First-principles data

Crystal	Space group	Functional	Volume of the unit cell [Å³]	Number of atoms in the cell	Volume per atom [Å³]
tetragonal Al4CdSb4S	I-4	HSE06+D3	536.8	20	26.84